Simulation summary

Task: estimate the DFT-HSE06 result for CdLuRbSe3 (Cmcm).
Answer: computed direct gap E_g^dir 3.01 eV, computed electronic band gap E_g with SOC included 2.88 eV and computed smallest direct gap including spin–orbit coupling (SOC) 2.88 eV